Crystal; Symmetry; Theory; Result
LaIr4Ga6; P-6m2, No. 187; r²SCAN; "unscreened Drude plasma frequency ħω_p 4.23 eV; lowest of the three principal unscreened plasma energies 3.10 eV; ħω of the lowest plasmon 15.83 eV; localized surface plasmon resonance quality factor −ε1/ε2 at 633 nm 0.20; solar energy absorption of an opaque layer 37 %; visible light transmittance of a 10 nm film 24 %"
Zr5TiRh6; C2/m, No. 12; r²SCAN; "unscreened Drude plasma frequency ħω_p 3.57 eV; lowest of the three principal unscreened plasma energies 2.38 eV; ħω of the lowest plasmon 12.30 eV; solar energy absorption of an opaque layer 44 %; visible light transmittance of a 10 nm film 21 %; energy width ΔE of the hyperbolic window 0.00 eV"